{"compound": "Ga5Rh3Ca2", "space_group": "Ibam", "method": "DFT (r2SCAN)", "bare plasma frequency ωpl [eV]": 2.56, "root-mean-square Fermi velocity [×10⁵ m/s]": 2.88, "product of resistivity and mean free path [×10⁻¹⁶ Ω m²]": 23.8, "lowest plasma frequency ωp [eV]": 2.36, "largest principal value of ωp [eV]": 2.66, "ρλ product along the best axis [×10⁻¹⁶ Ω m²]": 22.0}
{"compound": "SnKH", "space_group": "Ama2", "system": "-3% (001) biaxial strain", "method": "DFT (PBEsol)", "softest optical mode frequency at q = 0 (negative if unstable) [1/cm]": -36.58}
{"compound": "Re2Lu", "space_group": "P63/mmc", "method": "DFT (r2SCAN)", "remark": "without LO-TO splitting", "ω_max(Γ) [1/cm]": 233}
{"compound": "Zn2Ni3La", "space_group": "P6/mmm", "method": "DFT (r2SCAN)", "electronic density of states at the Fermi level N(EF) [per eV per atom]": 0.47}
{"compound": "AsTeS2", "space_group": "P1", "method": "r2SCAN + SOC", "remark": "The undoped crystal's own electrons and holes change the coefficient by 10 μV/K or more up to 10¹⁸ per cm³ at 900 K, and the second set's often at heavier doping and lower temperature too. Those values hang on the gap, and on giving electrons and holes the same relaxation time. r2SCAN usually makes a gap too narrow. HSE06 gives these bands a gap of 1.45 eV", "largest principal value of the undoped σ/τ tensor at 600 K [×10¹⁸ per Ω m s]": 0.0011, "largest principal value of the undoped σ/τ tensor at 900 K [×10¹⁸ per Ω m s]": 0.057, "undoped σ/τ along the second-best conducting axis at 600 K [×10¹⁸ per Ω m s]": 0.00014, "undoped σ/τ along the second-best conducting axis at 900 K [×10¹⁸ per Ω m s]": 0.0061, "intrinsic conductivity per relaxation time σ/τ at 600 K along the least conductive axis [×10¹⁸ per Ω m s]": 5.8e-05, "intrinsic conductivity per relaxation time σ/τ at 900 K along the least conductive axis [×10¹⁸ per Ω m s]": 0.0027}
{"compound": "Mg4Cu5Zn", "space_group": "P4/mmm", "method": "DFT (r2SCAN)", "mean Bader effective charge QB of Mg [e]": 1.56, "mean Bader effective charge QB of Cu [e]": -1.26, "mean Bader effective charge QB of Zn [e]": 0.06}
{"compound": "CuLaSi", "space_group": "P63/mmc", "system": "(0001) slab, terminated by a half layer of La over CuSi", "method": "DFT (r2SCAN)", "azimuthally averaged tensile surface stress [N/m]": 0.5}
{"compound": "Al3AsSb2", "space_group": "Pmm2", "method": "DFT (r2SCAN)", "remark": "without LO-TO splitting", "ω_max(Γ) [1/cm]": 358}
{"compound": "IrTlH2Cl8", "space_group": "P-1", "system": "193Ir Mössbauer parameters", "method": "r2SCAN+rVV10", "δ(Ir) relative to metallic Ir [mm/s]": -1.67}
{"compound": "AlAuMg", "space_group": "Cmcm", "method": "DFT (r2SCAN)", "resistivity ρ at 300 K [μΩ-cm]": 14.0}
{"compound": "Cr3Pd12In", "space_group": "P4/mmm", "method": "DFT (r2SCAN)", "E_f [eV per atom]": -0.24}
{"compound": "PtCr3", "space_group": "Pm-3n", "method": "DFT (r2SCAN)", "maximum local moment m_max [Bohr magnetons]": 2.64, "spontaneous magnetization [T]": 0.00, "abs(P(EF)) [%]": 0.00, "E(lowest non-FM order) − E(FM) [meV per magnetic atom]": -394}
{"compound": "Sc3WMn8", "space_group": "P1", "method": "DFT (r2SCAN)", "d ln M/d ln V": 1.22, "hydrostatic bulk modulus [GPa]": 73.5}
{"compound": "HgCuRa2O4", "space_group": "P4/mmm", "method": "r2SCAN+U", "remark": "One compound that might be among its lowest competing phases, Ra8Cu4Hg4O17 (structure by analogy, space group C2/m, with 33 atoms in its primitive cell), went uncalculated, so the energy above the hull may be too low", "ΔE_hull [meV/atom]": 0.0}
{"compound": "La3AlO5", "space_group": "P4/mmm", "method": "DFT (r2SCAN)", "magnetic moment [μ_B/atom]": 0.00}
{"compound": "SbAsO4", "space_group": "C2/c", "method": "hybrid DFT (HSE06)", "computed direct band gap [eV]": 4.08, "computed SOC-corrected band gap [eV]": 3.97, "computed direct gap Eg,dir with spin-orbit coupling included [eV]": 4.09}
{"compound": "BiSnAg2", "space_group": "P4/mmm", "method": "DFT (r2SCAN)", "unscreened Drude plasma frequency ħω_p [eV]": 7.07, "lowest of the three principal unscreened plasma energies [eV]": 6.46, "energy of the lowest-lying plasmon [eV]": 11.13, "Q_LSP (−ε′/ε″) at 633 nm": 0.90, "absorptance averaged over the solar spectrum in the opaque limit [%]": 24, "daylight transmittance of a 10 nm film [%]": 23}
{"compound": "I4/mmm Y2BiO2(103) on P63/mmc BN(0001)", "method": "r2SCAN+rVV10", "remark": "this method failed a lab check: work of separation", "W_sep [J m-2]": 0.35}
{"compound": "TlRb4SbCl12", "space_group": "P4/mmm", "method": "r2SCAN+rVV10", "ΔE_hull [meV/atom]": 0.0, "cohesion energy [eV per atom]": 2.97, "crystallographic density Dx [g cm⁻³]": 3.55, "heat of formation with spin-orbit effects included [eV per atom]": -1.623}
{"compound": "TiMnCa2O6", "space_group": "P21/c", "system": "T/K = 600", "method": "r2SCAN+U", "grain-interior phonon thermal conductivity parallel to a at 100 nm grain size [W/mK]": 3.4, "κL along b in a single 100 nm grain [W/mK]": 3.4, "single-grain lattice thermal conductivity κl (c axis, 100 nm grain) [W/mK]": 3.5}
{"compound": "PtIr2Fe", "space_group": "I-4m2", "system": "(1 0 0) slab, film thickness 5.7 Å", "method": "hybrid DFT (HSE06)", "DOS near EF (about ±0.2 eV) [states/eV per atom]": 0.556, "spin polarization near the Fermi level [%]": -25.10, "maximum site-projected spin moment [Bohr magnetons]": 3.684}
{"compound": "AuPdSc", "space_group": "I4mm", "method": "DFT (r2SCAN)", "interband part of Im ε(ω) at a photon energy of 3 eV": 12, "interband part of Im ε(ω) at a photon energy of 5 eV": 11}
{"compound": "InYGe2", "space_group": "P4/mmm", "method": "DFT (r2SCAN)", "electronic density of states at the Fermi level N(EF) [per eV per atom]": 0.45}
{"compound": "Co8Fe2WNb", "space_group": "P-4m2", "method": "CHGNet 0.3.0 (machine-learned potential)", "volume per atom [Å³ per atom]": 11.9}
{"compound": "Ag3Au3Ga2", "space_group": "Cmcm", "method": "DFT (r2SCAN)", "CIELAB lightness L*": 91, "CIE a*": -1, "CIELAB b* (+ yellow, − blue)": 11, "chroma (C*ab)": 11}
{"compound": "Ga5As2PS3", "space_group": "Pmm2", "system": "electrons in the conduction band", "method": "HSE06 + SOC", "(PF/τ)_max (300 K, abs(S) ≥ 100 μV/K) [×10¹⁰ W/(m K² s)]": 3.4, "(PF/τ)_max (600 K, abs(S) ≥ 100 μV/K) [×10¹⁰ W/(m K² s)]": 13, "(PF/τ)_max (900 K, abs(S) ≥ 100 μV/K) [×10¹⁰ W/(m K² s)]": 37}
{"compound": "InAs (110)/CuInTe2 (110)", "method": "r2SCAN+rVV10", "remark": "this method missed its lab check", "conduction band discontinuity ΔEc (positive if higher in InAs) [eV]": -0.75}
{"compound": "LiNbO3-type lithium osmate", "system": "T/K = 300", "method": "DFT (r2SCAN)", "grain-interior phonon thermal conductivity parallel to a at 100 nm grain size [W/mK]": 9.2, "κL along b in a single 100 nm grain [W/mK]": 9.2, "single-grain lattice thermal conductivity κl (c axis, 100 nm grain) [W/mK]": 12}
{"compound": "CoFeSi2", "space_group": "P21", "method": "DFT (r2SCAN)", "3d orbital population per Fe atom (occupied states)": 7.2, "occupied Fe 3d band center relative to the Fermi level [eV]": -2.05, "3d orbital population per Co atom (occupied states)": 8.0, "occupied Co 3d band center relative to the Fermi level [eV]": -2.37, "3p orbital population per Si atom (occupied states)": 2.8, "occupied Si 3p band center relative to the Fermi level [eV]": -5.23}
{"compound": "La2PtAuGe4", "space_group": "P-1", "method": "mBEEF", "computed band gap [eV]": 0.00}
{"compound": "Cu6KP2", "space_group": "P4/mmm", "method": "DFT (r2SCAN)", "majority-minus-minority spin polarisation of the current [%]": 0.00, "minimum plasma energy ħω_p over all directions [eV]": 1.27, "max. eigenvalue of the ωp tensor [eV]": 5.58, "ρλ figure of merit [10⁻¹⁶ Ω m²]": 15.7, "resistivity × electron MFP, best axis [10⁻¹⁶ Ω m²]": 10.8, "product of bulk resistivity and mean free path along the least favourable axis [10⁻¹⁶ Ω m²]": 209.0}
{"compound": "Ca2TiO4", "space_group": "I4/mmm", "method": "WC", "computed band gap [eV]": 1.90}